We ran r²SCAN on NaSrP3O9 (P-1) (T/K = 300) and found that its wavenumber below which vibrational modes carry 50% of the heat current is 56 cm⁻¹ and its wavenumber below which vibrational modes carry 90% of the heat current is 522 cm⁻¹.
When perovskite SrHfS3 (Pnma) (at 600 K) is calculated with r²SCAN, the wavenumber below which vibrational modes carry 50% of the heat current is 44 cm⁻¹ and the wavenumber below which vibrational modes carry 90% of the heat current is 120 cm⁻¹.
We ran r2SCAN+rVV10 on PdSO3 (P21/m) (T/K = 600) and found that its wavenumber below which vibrational modes carry 50% of the heat current is 57 cm⁻¹.
When MgCo2SbO6 (R3) (T/K = 300) is calculated with r2SCAN+U, the wavenumber below which vibrational modes carry 50% of the heat current is 75 cm⁻¹ and the wavenumber below which vibrational modes carry 90% of the heat current is 150 cm⁻¹.
When SrCaSn2Te4 (P2/m) (T/K = 300) is calculated with r2SCAN+rVV10, the wavenumber below which vibrational modes carry 50% of the heat current is 34 cm⁻¹ and the wavenumber below which vibrational modes carry 90% of the heat current is 88 cm⁻¹.
When Ca2(Se2O5)(SeO3) (P-1) (T/K = 600) is calculated with r²SCAN, the wavenumber below which vibrational modes carry 50% of the heat current is 39 cm⁻¹ and the wavenumber below which vibrational modes carry 90% of the heat current is 230 cm⁻¹.
When InAlS3 (Cmc21) (T/K = 600) is calculated with r2SCAN+rVV10, the wavenumber below which vibrational modes carry 50% of the heat current is 59 cm⁻¹ and the wavenumber below which vibrational modes carry 90% of the heat current is 133 cm⁻¹.
We ran r²SCAN on Sr3Ga2P4 (C2/c) (T/K = 600) and found that its wavenumber below which vibrational modes carry 50% of the heat current is 41 cm⁻¹ and its wavenumber below which vibrational modes carry 90% of the heat current is 115 cm⁻¹.
When rhombohedral perovskite LaCuO3 (T/K = 600) is calculated with r²SCAN, the wavenumber below which vibrational modes carry 50% of the heat current is 163 cm⁻¹ and the wavenumber below which vibrational modes carry 90% of the heat current is 506 cm⁻¹.
We ran r²SCAN on LaGaOS2 (Pbcm) (T/K = 300) and found that its wavenumber below which vibrational modes carry 50% of the heat current is 53 cm⁻¹ and its wavenumber below which vibrational modes carry 90% of the heat current is 323 cm⁻¹.
We ran r2SCAN+U on SrVO3 (P21/m) (T/K = 600) and found that its wavenumber below which vibrational modes carry 50% of the heat current is 63 cm⁻¹ and its wavenumber below which vibrational modes carry 90% of the heat current is 428 cm⁻¹.
When BaSr3Si2 (Pmc21) (T/K = 600) is calculated with r²SCAN, the wavenumber below which vibrational modes carry 50% of the heat current is 34 cm⁻¹ and the wavenumber below which vibrational modes carry 90% of the heat current is 115 cm⁻¹.
When ScHfTaO6 (P42nm) (T/K = 600) is calculated with r²SCAN, the wavenumber below which vibrational modes carry 50% of the heat current is 70 cm⁻¹ and the wavenumber below which vibrational modes carry 90% of the heat current is 216 cm⁻¹.
When Au2SnF8 (P-1) (T/K = 300) is calculated with r2SCAN+rVV10, the wavenumber below which vibrational modes carry 50% of the heat current is 39 cm⁻¹ and the wavenumber below which vibrational modes carry 90% of the heat current is 208 cm⁻¹.
We ran r2SCAN+rVV10 on Y4SnTe4 (C2/m) (T/K = 300) and found that its wavenumber below which vibrational modes carry 50% of the heat current is 41 cm⁻¹ and its wavenumber below which vibrational modes carry 90% of the heat current is 105 cm⁻¹.
We ran r2SCAN+U on Fe(SeO3)F (P21/c) (T/K = 300) and found that its wavenumber below which vibrational modes carry 50% of the heat current is 51 cm⁻¹ and its wavenumber below which vibrational modes carry 90% of the heat current is 180 cm⁻¹.